Task: estimate the SCAN+rVV10 result for K2BaTa2O7 (space group I4/mmm).
Answer: volume of the unit cell (Z = 2) 348.9 Å³

Q: What does DFT (PBE) give for Rb2PdHgI6 (space group I4/mmm)?
A: The volume of the unit cell (20 atoms) is 871.3 Å³.

Q: What does PET-OMat-S (machine-learned potential) give for YDy (space group P-6m2)?
A: The volume of the unit cell (2 atoms) is 64.79 Å³.

Task: estimate the DFT (PBEsol) result for HfNbN2 (space group P63/mmc).
Answer: volume of the unit cell 87.36 Å³, number of atoms in the cell 8 and volume per atom 10.92 Å³

Task: estimate the DFT (r2SCAN) result for cubic TaKO3.
Answer: volume of the unit cell 63.53 Å³ and number of atoms in the cell 5

Q: What does HSE06+D3 give for Hg2CdSeS2 (space group Cmc21)?
A: The volume of the unit cell (24 atoms) is 619.7 Å³.

Q: What does hybrid DFT (HSE06) give for Zn2CdTe3 (space group Cmc2_1)?
A: The volume of the unit cell is 743.6 Å³, the number of atoms in the cell is 24 and the volume per atom is 30.98 Å³.

Q: What does DFT (r2SCAN) give for PdScCa (space group P4/nmm)?
A: The volume of the unit cell is 150.5 Å³ and the number of atoms in the cell is 6.

Q: What does r2SCAN+D3(BJ)-ATM give for TaCa2N3 (space group C2/c)?
A: The volume of the unit cell (Z = 4) is 364.6 Å³ and the volume per atom is 15.19 Å³.

Task: estimate the DFT (PBEsol) result for Co2Rh (space group Fd-3m).
Answer: volume of the unit cell 281.0 Å³ and number of atoms in the cell 24

Q: What does DFT (PBEsol) give for CsHSe (space group P2_1/m)?
A: The volume of the unit cell (Z = 2) is 194.5 Å³.

Q: What does WC give for zinc-blende HgSe (space group F-43m)?
A: The volume of the unit cell is 233.3 Å³ and the number of atoms in the cell is 8.

Q: What does DFT (PBE) give for Bi2InTlF8 (space group Cm)?
A: The volume of the unit cell is 536.4 Å³ and the number of atoms in the cell is 24.

Task: estimate the r2SCAN+U result for K2CaCu6O18As4 (space group C2).
Answer: volume of the unit cell 840.7 Å³, number of formula units Z 2 and volume per atom 13.56 Å³

Q: What does optB88-vdW give for Sn2Se3 (space group P-3m1)?
A: The volume of the unit cell (5 atoms) is 138.9 Å³ and the volume per atom is 27.79 Å³.

Q: What does DFT (r2SCAN) give for CaCe2P3 (space group P-3m1)?
A: The volume of the unit cell is 151.4 Å³ and the number of atoms in the cell is 6.

Task: estimate the r2SCAN+SOC result for AlLi2BaS4 (space group I222).
Answer: volume of the unit cell 359.8 Å³ and number of atoms in the cell 16

Task: estimate the DFT (r2SCAN) result for Zr2Se3 (space group C2/m).
Answer: volume of the unit cell (20 atoms) 465.0 Å³ and volume per atom 23.25 Å³

Q: What does DFT (r2SCAN) give for ScMg2O4 (space group I4/mmm)?
A: The volume of the unit cell (14 atoms) is 171.8 Å³ and the volume per atom is 12.27 Å³.

Task: estimate the DFT (PBE) result for NiNbSi (space group F-43m).
Answer: volume of the unit cell (12 atoms) 182.2 Å³

Q: What does r2SCAN+rVV10 give for Ni2Co2WSi7 (space group R3m)?
A: The volume of the unit cell (hexagonal axes) is 469.1 Å³ and the number of atoms in the cell is 36.

Task: estimate the SevenNet-l3i5 (machine-learned potential) result for Ga3AlIn2Sc4N10 (space group Cm).
Answer: volume of the unit cell (40 atoms) 442.0 Å³

Q: What does DFT (PBE) give for RuSi2 (space group Fm-3m)?
A: The volume of the unit cell (Z = 4) is 183.8 Å³.

Q: What does DFT (r2SCAN) give for MoLiS2 (space group P-1)?
A: The volume of the unit cell is 246.7 Å³ and the number of formula units Z is 4.